Simulation summary

- Zn2MnWS6 (space group P3, No. 143): r²SCAN+rVV10 unit cell volume (Z = 4) 790.8 Å³
- SrPbGe2O6 (space group Fm-3m, No. 225): SevenNet-0 (machine-learned potential) cell volume 467.2 Å³, number of atoms in the cell 40
- Ba2Nb5O8N (space group P4/mmm): DFT (r2SCAN) volume of the conventional unit cell 213.9 Å³, number of formula units Z 1
- Na2ZnSnS4 (space group I-4): HSEsol conventional cell volume 385.8 Å³, number of atoms in the cell 16, volume per atom 24.11 Å³
- SrYPtGa (space group Amm2): r²SCAN-L volume of the unit cell 208.2 Å³, number of formula units Z 2, volume per atom 26.02 Å³
- Ge2C (space group P42/ncm): DFT (r2SCAN) volume of the unit cell (Z = 4) 190.2 Å³, volume per atom 15.85 Å³
- ordered GeBr0.5Cl1.5 (space group C2/m, No. 12): r²SCAN+rVV10 unit cell volume 682.1 Å³, number of atoms in the cell 24
- SrGe(PO4)2 (space group C2/m, No. 12): hybrid DFT (HSE06) conventional cell volume (24 atoms) 296.4 Å³
- ordered Hf0.5Ti0.5S2 (space group P-4m2, No. 115): DFT (PBEsol) unit cell volume 111.7 Å³, number of atoms in the cell 6
- In3AlN3P (space group P3m1, No. 156): hybrid DFT (HSE06) volume of the conventional unit cell 131.8 Å³, number of atoms in the cell 8, volume per atom 16.48 Å³
- LiNaNb2S6 (space group Pmm2): DFT (r2SCAN) unit cell volume (10 atoms) 255.4 Å³
- Y3Se2S2 (space group C2/m, No. 12): DFT (r2SCAN) conventional cell volume (Z = 2) 358.1 Å³
- TaSi3Ge4 (space group P-43m, No. 215): GFN1-xTB (tight binding) volume of the unit cell (Z = 1) 183.3 Å³
- CaAlSiN3 (space group Cc): rVV10 conventional cell volume (24 atoms) 287.8 Å³
- B2 TiRu: DFT (r2SCAN) cell volume 28.84 Å³, number of formula units Z 1
- Na3Li2I3Br2 (space group I4/mmm): r²SCAN+rVV10 unit cell volume 591.8 Å³, number of atoms in the cell 20, volume per atom 29.59 Å³
- Cu7Ag (space group Fm-3m, No. 225): LDA+SOC unit cell volume 371.3 Å³, number of atoms in the cell 32
- Li2BiAsO6 (space group R3, No. 146): DFT-LDA conventional cell volume (hexagonal axes) 317.6 Å³, number of formula units Z 3
- SrPdO3 (space group C2/m, No. 12): PET-OMAD-S (machine-learned potential) cell volume (20 atoms) 267.1 Å³
- ErNi4Ge12 (space group Im-3, No. 204): DFT (PBE) volume of the unit cell (Z = 2) 588.9 Å³
- CoICl (space group I212121): DFT (r2SCAN) unit cell volume (Z = 4) 393.1 Å³
- Pd6In (space group R-3, No. 148): DFT (PBEsol) cell volume (hexagonal axes, 21 atoms) 321.7 Å³
- Ra2GdBiO6 (space group P63mc, No. 186): DFT (r2SCAN) cell volume 363.2 Å³, number of formula units Z 2
- Na2BaCoV2O8 (space group P-3, No. 147): r²SCAN+U cell volume (Z = 1) 186.2 Å³